DFT results

We ran r²SCAN on Fe3Pt2 [P4/mmm] and found that its unscreened plasma energy of free electrons is 6.08 eV, its least unscreened plasma energy over polarisations is 5.30 eV, its lowest plasmon is 22.46 eV, its sunlight absorbed by an opaque piece is 38 %, its daylight through a 10 nm film is 16 % and its width of hyperbolic range is 0.00 eV.
We ran r²SCAN on BaCa2MgIn4 [R-3m, No. 166] and found that its unscreened plasma energy of free electrons is 2.42 eV, its least unscreened plasma energy over polarisations is 1.90 eV, its lowest plasmon is 10.28 eV, its plasmonic quality −ε1/ε2 at 633 nm is 0.67, its sunlight absorbed by an opaque piece is 35 % and its daylight through a 10 nm film is 28 %.
We ran r²SCAN on BaMg12Au6 [R-3m, No. 166] and found that its unscreened plasma energy of free electrons is 4.16 eV, its lowest plasmon is 9.13 eV, its plasmonic quality −ε1/ε2 at 633 nm is 0.93, its sunlight absorbed by an opaque piece is 24 %, its daylight through a 10 nm film is 26 % and its width of hyperbolic range is 0.00 eV.
We ran r²SCAN on Ir5Pt [Cmmm, No. 65] and found that its unscreened plasma energy of free electrons is 8.32 eV, its least unscreened plasma energy over polarisations is 7.69 eV, its plasmonic quality −ε1/ε2 at 633 nm is 0.67, its sunlight absorbed by an opaque piece is 20 %, its daylight through a 10 nm film is 10 % and its width of hyperbolic range is 0.00 eV.
When Sr6RhPt [P-31c, No. 163] is calculated with r²SCAN, the unscreened plasma energy of free electrons is 2.01 eV, the least unscreened plasma energy over polarisations is 1.91 eV, the lowest plasmon is 5.43 eV, the plasmonic quality −ε1/ε2 at 633 nm is 0.63, the sunlight absorbed by an opaque piece is 43 % and the daylight through a 10 nm film is 51 %.
We ran r²SCAN on CrRh2Zn [P4/mmm, No. 123] and found that its unscreened plasma energy of free electrons is 3.23 eV, its plasmonic quality −ε1/ε2 at 633 nm is 0.08, its sunlight absorbed by an opaque piece is 38 %, its daylight through a 10 nm film is 15 % and its mean interband ε2 from 800 to 2500 nm is 46.
We ran r²SCAN on La2Zn15In2 [R-3m, No. 166] and found that its unscreened plasma energy of free electrons is 4.12 eV, its least unscreened plasma energy over polarisations is 3.86 eV, its lowest plasmon is 12.34 eV, its plasmonic quality −ε1/ε2 at 633 nm is 0.15, its sunlight absorbed by an opaque piece is 32 % and its daylight through a 10 nm film is 10 %.
We ran r²SCAN on Nb3CSb [Cmcm, No. 63] and found that its unscreened plasma energy of free electrons is 3.66 eV, its least unscreened plasma energy over polarisations is 3.03 eV, its lowest plasmon is 19.91 eV, its sunlight absorbed by an opaque piece is 42 %, its daylight through a 10 nm film is 22 % and its width of hyperbolic range is 0.00 eV.
We ran r²SCAN on BaY2Zn3 [P4/mmm, No. 123] and found that its unscreened plasma energy of free electrons is 3.72 eV, its least unscreened plasma energy over polarisations is 2.81 eV, its lowest plasmon is 11.35 eV, its plasmonic quality −ε1/ε2 at 633 nm is 0.08, its sunlight absorbed by an opaque piece is 43 % and its daylight through a 10 nm film is 29 %.
We ran r²SCAN on Ca2Pd5Pt5 [Pmmm, No. 47] and found that its unscreened plasma energy of free electrons is 4.61 eV, its least unscreened plasma energy over polarisations is 3.92 eV, its lowest plasmon is 7.20 eV, its plasmonic quality −ε1/ε2 at 633 nm is 0.55, its sunlight absorbed by an opaque piece is 31 % and its daylight through a 10 nm film is 23 %.
When PdGe2Te4 [R-3m, No. 166] is calculated with r2SCAN+rVV10, the unscreened plasma energy of free electrons is 2.31 eV, the least unscreened plasma energy over polarisations is 1.82 eV, the lowest plasmon is 17.31 eV, the plasmonic quality −ε1/ε2 at 633 nm is 0.13, the sunlight absorbed by an opaque piece is 42 % and the daylight through a 10 nm film is 25 %.
We ran r²SCAN on PtAg2Zn3 [Cmmm, No. 65] and found that its unscreened plasma energy of free electrons is 7.58 eV, its least unscreened plasma energy over polarisations is 7.23 eV, its lowest plasmon is 11.45 eV, its plasmonic quality −ε1/ε2 at 633 nm is 3.6, its sunlight absorbed by an opaque piece is 19 % and its daylight through a 10 nm film is 54 %.
We ran r²SCAN on Nb2Te2S [P21/m, No. 11] and found that its unscreened plasma energy of free electrons is 1.91 eV, its least unscreened plasma energy over polarisations is 1.22 eV, its lowest plasmon is 19.65 eV, its sunlight absorbed by an opaque piece is 59 %, its daylight through a 10 nm film is 33 % and its width of hyperbolic range is 0.00 eV.
When LaYGe2 [Amm2, No. 38] is calculated with r²SCAN, the unscreened plasma energy of free electrons is 3.19 eV, the least unscreened plasma energy over polarisations is 1.86 eV, the lowest plasmon is 14.01 eV, the sunlight absorbed by an opaque piece is 52 %, the daylight through a 10 nm film is 28 % and the width of hyperbolic range is 0.05 eV.
We ran r²SCAN on Ti8C3ON3 [R-3m, No. 166] and found that its unscreened plasma energy of free electrons is 3.91 eV, its least unscreened plasma energy over polarisations is 3.72 eV, its lowest plasmon is 12.29 eV, its plasmonic quality −ε1/ε2 at 633 nm is 0.28, its sunlight absorbed by an opaque piece is 44 % and its daylight through a 10 nm film is 37 %.
When ScSe3 [Cmcm, No. 63] is calculated with r2SCAN+rVV10, the unscreened plasma energy of free electrons is 6.92 eV, the least unscreened plasma energy over polarisations is 0.48 eV, the lowest plasmon is 19.48 eV, the plasmonic quality −ε1/ε2 at 633 nm is 1.6 and the sunlight absorbed by an opaque piece is 39 %.